| formula | symmetry | functional | result |
|---|---|---|---|
| CrN | P63/mmc | LDA | conventional cell volume 61.23 Å³; number of formula units Z 4 |
| Nb | Fd-3m | TM | volume of the conventional unit cell 444.7 Å³; number of atoms in the cell 24 |
| ilmenite-type calcium metaplumbate | - | r2SCAN | unit cell volume (hexagonal axes, Z = 6) 433.8 Å³; volume per atom 14.46 Å³ |
| SeTeZr | P3m1 | optB86b-vdW | unit cell volume (Z = 2) 168.8 Å³ |